Calculated properties

r²SCAN+rVV10 shifted to the HSE06 gap run on DyH2Br (space group R-3m) finished: n∞ = 2.26, electronic part of the relative permittivity (εel) = 5.11, index of refraction n for 589 nm light = 2.42, Δn (long-wavelength limit) = 0.154, birefringence at 589 nm = 0.262, direct optical absorption onset E_onset at 1 μm⁻¹ = 2.71 eV